Q: What does DFT (PBEsol) give for Cs4BaSr3Bi4 [I-42m] (-1.6% biaxial strain in the (001) plane)?
A: The lowest ω$_{opt}$(Γ) (< 0 if imaginary) is 27.53 cm-1.

Task: estimate the BLYP+D3(BJ)-ATM result for BeZn3Te4 [P-43m] (+3% biaxial strain in the (001) plane, other dimensions held).
Answer: lowest ω$_{opt}$(Γ) (< 0 if imaginary) 54.96 cm-1, mean electronic dielectric constant ε$_∞$ 8.544 and polarization-averaged long-wavelength refractive index 2.923

Task: estimate the DFT (PBEsol) result for the lead tin selenide PbSn$_4$Se$_5$ [No. 166].
Answer: lowest ω$_{opt}$(Γ) (< 0 if imaginary) 35.41 cm-1

Task: estimate the r2SCAN meta-GGA result for the lead zinc sulfide PbZnS$_2$ [No. 31] (at 1 GPa).
Answer: lowest ω$_{opt}$(Γ) (< 0 if imaginary) 19.57 cm-1